| crystal | space group | method | result |
|---|---|---|---|
| C$_{15}$H$_{15}$ClF$_3$NO$_3$S | P$\bar{1}$ | r²SCAN+rVV10 | average partial charge on fluorine by Bader partitioning -0.68 e |
| Sn$_2$In$_3$Rh$_6$B$_2$ | P$\bar{6}$2m | DFT (r2SCAN) | average partial charge on rhodium by Bader partitioning -0.56 e; average partial charge on indium by Bader partitioning 0.68 e; average partial charge on tin by Bader partitioning 0.56 e; average partial charge on boron by Bader partitioning 0.08 e |
| LaPbNaCl$_6$ | P$\bar{3}$1c | r²SCAN+rVV10 | average partial charge on sodium by Bader partitioning 0.88 e; average partial charge on lead by Bader partitioning 1.38 e; average partial charge on lanthanum by Bader partitioning 2.13 e; average partial charge on chlorine by Bader partitioning -0.73 e |
| MgNa$_4$Si$_2$Te$_6$ | C2 | r²SCAN+rVV10 | average partial charge on sodium by Bader partitioning 0.85 e; average partial charge on magnesium by Bader partitioning 1.64 e; average partial charge on silicon by Bader partitioning 0.78 e; average partial charge on tellurium by Bader partitioning -1.10 e |